{"formula": "TiV2O5", "sg": "C2/c", "xc": "r²SCAN", "unit-cell volume (Z = 4) [Å³]": 331.8, "volume per atom [Å³]": 10.37}
{"formula": "Ta₄ZrTi₃Si₄", "sg": "C2/m", "xc": "PBEsol", "remark": "doubtful: it relaxed to a cell whose proportions differ from the given one's by over 8%", "cell volume V (24 atoms) [Å³]": 378.3}
{"formula": "Ni₂AuCuN", "sg": "P4/mmm", "xc": "PBEsol", "unit cell volume (Z = 1) [Å³]": 55.17}
{"formula": "AgPb2Br5", "sg": "C2/c", "xc": "PBEsol", "conventional cell volume [Å³]": 906.1, "number of atoms in the cell": 32}